Simulation summary

Calculations on monoclinic Mo3S4SeTe (space group Cm) with r2SCAN+D3(BJ) yield a unit-cell volume of 354.1 Å³, a number of atoms in the cell of 18 and a volume per atom of 19.67 Å³.
With DFT (PBE), we obtain for HfIr3 (space group P63/mmc) a unit-cell volume (16 atoms) of 250.4 Å³.
With PET-OMat-S (machine-learned potential), we obtain for AgNi2VS4 (space group P-42m) a unit-cell volume (Z = 1) of 167.2 Å³ and a volume per atom of 20.89 Å³.
Calculations on K2SO3 (space group P-3m1) with r2SCAN+rVV10 yield a unit-cell volume of 207.6 Å³ and a number of atoms in the cell of 12.
Calculations on tetragonal Ce2CoIn8 (space group P4/mmm) with r2SCAN meta-GGA yield a unit-cell volume of 265.4 Å³ and a number of atoms in the cell of 11.
Calculations on tetragonal Rh4IrAl5 (space group P4/mmm) with DFT (PBEsol) yield a unit-cell volume of 131.7 Å³ and a number of atoms in the cell of 10.
With r2SCAN+D3(BJ)-ATM, we obtain for W4Se5Te3 (space group Pm) a unit-cell volume of 274.0 Å³ and a number of formula units Z of 1.
With GFN1-xTB (tight binding), we obtain for monoclinic ordered Ga0.75Al0.25As (space group Pm) a unit-cell volume of 374.5 Å³, a number of atoms in the cell of 16 and a volume per atom of 23.41 Å³.
Calculations on Hf2TaNi (space group P4/mmm) with PET-OMat-S (machine-learned potential) yield a unit-cell volume (4 atoms) of 72.42 Å³ and a volume per atom of 18.11 Å³.
Calculations on monoclinic NaAgF2 (space group P21/m) with r2SCAN meta-GGA yield a unit-cell volume of 106.6 Å³, a number of formula units Z of 2 and a volume per atom of 13.32 Å³.
Calculations on rhombohedral WBSe (space group R-3m) with r2SCAN+rVV10 yield a unit-cell volume (hexagonal axes) of 258.1 Å³ and a number of atoms in the cell of 18.
With HSE06+D3, we obtain for trigonal AlGeTe3 (space group P-31m) a unit-cell volume (10 atoms) of 277.1 Å³.
With r2SCAN+rVV10, we obtain for hexagonal Rb2Te2 (space group P63/mmc) a unit-cell volume (Z = 2) of 361.6 Å³.
Calculations on tetragonal CuPbBi2 (space group P4/mmm) with PET-OMat-S (machine-learned potential) yield a unit-cell volume of 107.4 Å³ and a number of atoms in the cell of 4.
With HSE06 hybrid DFT, we obtain for CoCrO4 (space group Cmcm) a unit-cell volume of 289.4 Å³ and a number of atoms in the cell of 24.
With r2SCAN meta-GGA, we obtain for Mg3Mn2Zn3 (space group Pn-3m) a unit-cell volume of 261.0 Å³ and a number of atoms in the cell of 16.
With r2SCAN meta-GGA, we obtain for monoclinic SrY2F8 (space group C2/m) a unit-cell volume of 290.2 Å³ and a number of atoms in the cell of 22.
Calculations on monoclinic NdSbO4 (space group C2/c) with HSE06 hybrid DFT yield a unit-cell volume (24 atoms) of 319.4 Å³.
Calculations on hexagonal Ta2CoAl3 (space group P63/mmc) with r2SCAN meta-GGA yield a unit-cell volume of 175.0 Å³ and a number of formula units Z of 2.
Calculations on NdPtSb (space group F-43m) with DFT (PBE) yield a unit-cell volume (Z = 4) of 309.5 Å³.
Calculations on monoclinic VMo3O6 (space group Pc) with r2SCAN meta-GGA yield a unit-cell volume of 211.4 Å³ and a number of formula units Z of 2.
Calculations on Ni5Rh4Zn (space group C2/m) with r2SCAN meta-GGA yield a unit-cell volume of 245.8 Å³ and a number of formula units Z of 2.
Calculations on orthorhombic CaMg (space group Cmmm) with SCAN+rVV10 yield a unit-cell volume of 123.9 Å³ and a number of atoms in the cell of 4.
With DFT (PBEsol), we obtain for monoclinic RbSbO2 (space group C2/c) a unit-cell volume of 331.5 Å³, a number of atoms in the cell of 16 and a volume per atom of 20.72 Å³.
Calculations on tetragonal WCo3 (space group P4/mmm) with vdW-DF2 yield a unit-cell volume (8 atoms) of 103.2 Å³.
Calculations on trigonal Pt8Ag (space group P-31m) with SevenNet-l3i5 (machine-learned potential) yield a unit-cell volume of 142.4 Å³ and a number of atoms in the cell of 9.
With DFT-LDA, we obtain for trigonal Li2CaZrO4 (space group P-3m1) a unit-cell volume (8 atoms) of 101.7 Å³.
With HSE06 hybrid DFT, we obtain for rhombohedral KLuSe2 (space group R-3m) a unit-cell volume (hexagonal axes, 12 atoms) of 338.4 Å³.
With r2SCAN+D4, we obtain for orthorhombic AgTe (space group Pmmn) a unit-cell volume (4 atoms) of 103.4 Å³ and a volume per atom of 25.85 Å³.
Calculations on monoclinic CuFe2S3 (space group Cc) with r2SCAN meta-GGA yield a unit-cell volume of 450.2 Å³ and a number of atoms in the cell of 24.
Calculations on SnSi2O6 (space group C222) with DFT (PBE) yield a unit-cell volume of 297.7 Å³ and a number of formula units Z of 2.
Calculations on hexagonal CoSn (space group P63/mmc) with MACE-MPA-0 (machine-learned potential) yield a unit-cell volume (4 atoms) of 68.78 Å³.